Computed values

monoclinic Sr3Pt4Ge2 (space group #12) was studied in r²SCAN (remark: metallic, and in good metals electrons carry most of the heat), where its bulk over shear modulus equals 3.23, its longitudinal sound speed equals 3.25 km/s, its transverse sound speed equals 1.52 km/s, its mean sound speed equals 1.71 km/s, its Debye temperature equals 179 K and its minimum lattice thermal conductivity equals 0.43 W/(m K).